Computed values

## LaZrNO$_{2}$ (Imma, no. 74)
r2SCAN+rVV10 results
remark: doubtful: it includes the strain energy of another functional's geometry
energy per atom referenced to the Pmma structure: -86.55 meV atom⁻¹